[r2SCAN meta-GGA] Ag3AlCa (space group P63/mmc): unscreened plasma energy of the conduction electrons = 4.50 eV, minimum Drude plasma frequency over polarization directions = 4.02 eV, energy of the lowest-lying plasmon = 7.37 eV, quasi-static Q_LSPR (−ε1/ε2) at 633 nm = 1.2, total solar absorptance of an opaque surface = 28 %, light transmittance τv of a 10 nm layer = 34 %
[r2SCAN meta-GGA] Co2MgSi (space group Fm-3m): formation enthalpy = -0.2 eV atom⁻¹
[r2SCAN meta-GGA] O2SSc2 (space group P-3m1), -4.5% uniaxial strain along [0001]: length of lattice vector a = 3.589 Å, lattice parameter c = 5.986 Å, density = 3.829 g/cm³, mean nearest-neighbour distance = 2.198 Å, minimum first-shell coordination distance d_min of Sc = 2.076 Å, first-shell Sc bond distance (max.) = 2.131 Å
[r2SCAN meta-GGA] Ba2Ga4Ge3In (space group P-4m2): per-atom electron population of the occupied Ge(4p) states = 2.9, barycentre of the filled part of the Ge 4p band referenced to the Fermi energy = -3.37 eV
[r2SCAN+U] AgCa2CoF8 (space group Cmmm): C44 = 13.0 GPa, C55 = 20.3 GPa, C66 = 8.9 GPa
[r2SCAN + spin-orbit coupling] AsFeP (space group P21/c) (remark: The undoped crystal's own electrons and holes change the coefficient by 10 μV/K or more up to 10¹⁹ per cm³ at 600 K and up to 10²⁰ at 900 K, and the second set's often at heavier doping and lower temperature too. Those values, of which some even have their sign reversed, hang on the gap, and on giving electrons and holes the same relaxation time. r2SCAN usually makes a gap too narrow): electrical conductivity per relaxation time σ/τ of the undoped material at 300 K = 0.00011 ×10¹⁸ per Ω m s, electrical conductivity per relaxation time σ/τ of the undoped material at 600 K = 0.072 ×10¹⁸ per Ω m s, electrical conductivity per relaxation time σ/τ of the undoped material at 900 K = 0.77 ×10¹⁸ per Ω m s
[vdW-DF-C09] Ba2LaNbO6 (space group C2/m): calculated Eg = 3.1 eV
[r2SCAN meta-GGA] amorphous HfAl2O5, Al on Hf's site, mean over sites, Fermi level at the valence band's top, against fcc Al and hcp Hf (remark: the same calculation in HSE06 failed its lab check; a learned potential made the glass): ΔEf (charge state 0) = 4.07 eV, ΔEf (charge state -1) = 4.60 eV